First-principles data

With MACE-MPA-0+D3(BJ) (machine-learned potential), we obtain for Cu2CdSiSe4 [Pmn2_1] a cell volume V (16 atoms) of 355.6 Å³ and a volume per atom of 22.22 Å³. With PBE, we obtain for hexagonal LiIO3 a volume of the conventional unit cell (10 atoms) of 140.8 Å³.